Calculated properties

TiMoNi14 [P4/mmm] by r2SCAN with spin–orbit coupling → mL(Ti) with spins along the c direction -0.003 Bohr magnetons, mL(Mo) with spins along the c direction -0.002 Bohr magnetons, Ti orbital moment for magnetization along the a axis -0.002 Bohr magnetons, Mo orbital moment for magnetization along the a axis -0.003 Bohr magnetons
Ti3FeNi2 [Cmmm, No. 65] by r2SCAN with spin–orbit coupling → m_orb(Ni) for M ∥ b 0.004 Bohr magnetons, Ni orbital moment for magnetization along the a axis 0.004 Bohr magnetons
HfMnFe4 [F-43m, No. 216] by r2SCAN with spin–orbit coupling → Hf orbital moment for magnetization along the a axis -0.034 Bohr magnetons, Mn orbital moment for magnetization along the a axis -0.007 Bohr magnetons, Fe orbital moment for magnetization along the a axis 0.036 Bohr magnetons
AgCrO2 [P2/c] by r2SCAN with spin–orbit coupling → Cr orbital magnetic moment (spin quantization axis along [401]) -0.023 Bohr magnetons, Cr orbital magnetic moment (spin quantization axis along [0.07 0 1]) -0.024 Bohr magnetons
Mo2Cr3C2 [C2/m] by r2SCAN with spin–orbit coupling → m_orb(Mo) for M ∥ b -0.002 Bohr magnetons
Ni6Rh5Cu [Cmmm, No. 65] by r2SCAN with spin–orbit coupling → Cu orbital moment for magnetization along the a axis 0.005 Bohr magnetons
AlCr4S8 [F-43m] by r2SCAN with spin–orbit coupling → Cr orbital moment for magnetization along the a axis -0.025 Bohr magnetons
Ti2Mn3Ga [P6_3/mmc, No. 194] by r2SCAN with spin–orbit coupling → Ti orbital moment for magnetization along the a axis -0.007 Bohr magnetons, mL(Ti) with spins along the c direction -0.007 Bohr magnetons
Mn3Co2RuAs3 [Amm2, No. 38] by r2SCAN with spin–orbit coupling → m_orb(Ru) for M ∥ b -0.012 Bohr magnetons, Co orbital moment for magnetization along the a axis 0.029 Bohr magnetons, Ru orbital moment for magnetization along the a axis -0.011 Bohr magnetons
WMo2Fe [Cmmm, No. 65] by r2SCAN with spin–orbit coupling → Fe orbital moment for magnetization along the a axis 0.080 Bohr magnetons, mL(Mo) with spins along the c direction 0.002 Bohr magnetons
Cr3FeIr12 [P4/mmm] by r2SCAN with spin–orbit coupling → mL(Fe) with spins along the c direction 0.094 Bohr magnetons
NiCr2S4 [Fd-3m, No. 227] by r2SCAN with spin–orbit coupling → Ni orbital moment for magnetization along the a axis 0.108 Bohr magnetons, Cr orbital moment for magnetization along the a axis -0.015 Bohr magnetons
Mg4MnNb3N8 [R-3m] by r2SCAN with spin–orbit coupling → mL(Nb) with spins along the c direction -0.002 Bohr magnetons, Nb orbital moment for magnetization along the a axis -0.002 Bohr magnetons
V6SnGe [Pm-3, No. 200] by r2SCAN with spin–orbit coupling → m_orb(V) for M ∥ b -0.006 Bohr magnetons, mL(V) with spins along the c direction -0.005 Bohr magnetons
V4Mn3Co [Pmmm, No. 47] by r2SCAN with spin–orbit coupling → Co orbital moment for magnetization along the a axis 0.027 Bohr magnetons
LiVCl3 [C2/m] by r2SCAN with spin–orbit coupling → m_orb(V) for M ∥ b -0.024 Bohr magnetons
ZrFeNiAl [F-43m, No. 216] by r2SCAN with spin–orbit coupling → mL(Ni) with spins along the c direction 0.023 Bohr magnetons, Ni orbital moment for magnetization along the a axis 0.012 Bohr magnetons
spinel LiFeCr4O8 by r2SCAN with spin–orbit coupling → Cr orbital magnetic moment (spin quantization axis along [1 −1 −1]) -0.024 Bohr magnetons, Cr orbital magnetic moment (spin quantization axis along [110]) -0.025 Bohr magnetons
Nb2Ni3Si [R-3m] by r2SCAN with spin–orbit coupling → mL(Ni) with spins along the c direction 0.031 Bohr magnetons, Ni orbital moment for magnetization along the a axis 0.027 Bohr magnetons
Nb6FeSn [Pm-3] by r2SCAN with spin–orbit coupling → mL(Nb) with spins along the c direction 0.001 Bohr magnetons
LaFeCo2 [R-3m, No. 166] by r2SCAN with spin–orbit coupling → mL(Fe) with spins along the c direction 0.057 Bohr magnetons, mL(Co) with spins along the c direction 0.064 Bohr magnetons, Co orbital moment for magnetization along the a axis 0.072 Bohr magnetons
HfCrGe [Pnma, No. 62] by r2SCAN with spin–orbit coupling → mL(Cr) with spins along the c direction -0.030 Bohr magnetons, Cr orbital moment for magnetization along the a axis -0.031 Bohr magnetons
Cr2IrB2 [Immm, No. 71] by r2SCAN with spin–orbit coupling → Cr orbital moment for magnetization along the a axis 0.054 Bohr magnetons, B orbital moment for magnetization along the a axis -0.001 Bohr magnetons, m_orb(Ir) for M ∥ b -0.012 Bohr magnetons, m_orb(B) for M ∥ b -0.004 Bohr magnetons
Na3In3VCl8 [R-3m, No. 166] by r2SCAN with spin–orbit coupling → mL(V) with spins along the c direction -0.025 Bohr magnetons, V orbital moment for magnetization along the a axis -0.026 Bohr magnetons
MoNi14Al [P4/mmm, No. 123] by r2SCAN with spin–orbit coupling → mL(Mo) with spins along the c direction -0.003 Bohr magnetons, Mo orbital moment for magnetization along the a axis -0.005 Bohr magnetons
Co2Ir3Pt2 [Cmmm, No. 65] by r2SCAN with spin–orbit coupling → Pt orbital moment for magnetization along the a axis 0.063 Bohr magnetons
Ba2HfVS6 [Fm-3m] by r2SCAN with spin–orbit coupling → Hf orbital moment for magnetization along the a axis -0.003 Bohr magnetons, V orbital moment for magnetization along the a axis -0.040 Bohr magnetons
TaMnRuGa [F-43m] by r2SCAN with spin–orbit coupling → mL(Ru) with spins along the c direction 0.007 Bohr magnetons
Ti4MoAu3 [P4/mmm, No. 123] by r2SCAN with spin–orbit coupling → mL(Mo) with spins along the c direction 0.001 Bohr magnetons, Mo orbital moment for magnetization along the a axis -0.003 Bohr magnetons
Cr2NiRh2 [C2/m] by r2SCAN with spin–orbit coupling → m_orb(Rh) for M ∥ b 0.002 Bohr magnetons
Ca2FeRuB2 [P-4m2, No. 115] by r2SCAN with spin–orbit coupling → Fe orbital moment for magnetization along the a axis 0.049 Bohr magnetons, Ru orbital moment for magnetization along the a axis 0.015 Bohr magnetons
Hf2VZn [P4/mmm, No. 123] by r2SCAN with spin–orbit coupling → mL(V) with spins along the c direction -0.130 Bohr magnetons